Calculated properties

orthorhombic Ba2PdF6(100)/cubic RbCaF3(100) | r2SCAN+rVV10 with HSE06 band edges | valence offset (film less substrate): 1.77 eV | conduction offset (film less substrate): -2.92 eV
cubic MgS(100)/rhombohedral TlBiS2(0001) | r2SCAN+rVV10 with HSE06 band edges | valence offset (film less substrate): -1.81 eV | conduction offset (film less substrate): 1.63 eV
hexagonal Al5C3N(0001)/MoSi2-type OsAl2(101) | r2SCAN+rVV10 with HSE06 band edges | valence offset (film less substrate): -1.82 eV | conduction offset (film less substrate): -0.55 eV
cubic InAs(110)/orthorhombic GeS(100) | r2SCAN+rVV10 with HSE06 band edges | valence offset (film less substrate): 0.01 eV | conduction offset (film less substrate): -1.39 eV
cubic RbH(100)/cubic ZnS(100) | r2SCAN+rVV10 with HSE06 band edges | valence offset (film less substrate): 0.68 eV | conduction offset (film less substrate): 1.17 eV
tetragonal CdZnTe2(100) [zincblende (110)]/wurtz-stannite AgCd2GaS4(100) | r2SCAN+rVV10 with HSE06 band edges | valence offset (film less substrate): 0.98 eV | conduction offset (film less substrate): 0.28 eV
P3221 SiO2(01-11) on F-43m InP(110) | r2SCAN+rVV10 with HSE06 band edges | valence offset (film less substrate): -3.42 eV | conduction offset (film less substrate): 3.07 eV
cubic BN(110)/cubic SrN2O6(110) | r2SCAN+rVV10 with HSE06 band edges | valence offset (film less substrate): 2.70 eV | conduction offset (film less substrate): 2.71 eV
α-SrBr2(110)/rhombohedral CdCN2(01-12) | r2SCAN+rVV10 with HSE06 band edges | valence offset (film less substrate): -1.40 eV | conduction offset (film less substrate): 0.51 eV
orthorhombic AlGaN2(010) [wurtzite (10-10)]/M-LiTa3O8(010) | r2SCAN+rVV10 with HSE06 band edges | valence offset (film less substrate): 2.20 eV | conduction offset (film less substrate): 1.68 eV
chalcopyrite AgGaTe2(110)/cubic CdSe(110) | r2SCAN+rVV10 with HSE06 band edges (remark: not checked against measurements) | valence offset (film less substrate): 0.88 eV | conduction offset (film less substrate): 0.55 eV
tetragonal CuGaSe2(110)/cubic AlP(110) | r2SCAN+rVV10 | valence offset (film less substrate): 0.91 eV